Simulation summary

With PET-OMAD-S (machine-learned potential), we obtain for HgZnSeTe (Cc) a volume of the unit cell of 448.8 Å³ and a number of formula units Z of 4.
With DFT (PBEsol), we obtain for VSiC2 (P3m1) a volume of the unit cell of 86.78 Å³ and a number of atoms in the cell of 8.